Calculations on RbMnAlTe3 (No. 63) with r²SCAN+rVV10 yield an energy above the hull (EAH) of 43 meV atom⁻¹, a cohesive energy of the solid of 3.38 eV/atom, a D_calc of 4.69 g cm⁻³ and a DFT+SOC formation energy of -0.782 eV/atom.
Calculations on a Fe (110)/KNbO3 (010) junction with r²SCAN+rVV10 (remark: this method failed a lab check: work of separation) yield a work per unit area to separate the interface into two free surfaces of 1.61 J/m^2.